* La5 O24 Y11 (P1): r2SCAN meta-GGA highest polar longitudinal frequency 595 cm-1
* Ag2 Mn1 Ni1 O4 (P2/m): r2SCAN+U and PBEsol+U highest polar longitudinal frequency 660 cm-1
* Ca1 Fe2 O24 P6 Ti2 (R3): r2SCAN+U and HSE06 highest polar longitudinal frequency 1205 cm-1
* Ni3O4 (Cmmm): PBEsol+U highest polar longitudinal frequency 659 cm-1
* Mg1 O6 Sr2 Te1 (C2/m): r2SCAN meta-GGA highest polar longitudinal frequency 774 cm-1
* ordered BeTe0.6Se0.4 (I-4m2): r2SCAN meta-GGA highest polar longitudinal frequency 553 cm-1
* ordered Hg0.5Cd0.5S (Pna21): r2SCAN and r2SCAN+rVV10 highest polar longitudinal frequency 298 cm-1
* I1 Nb1 Se1 (R3m): r2SCAN+rVV10 and HSE06 highest polar longitudinal frequency 311 cm-1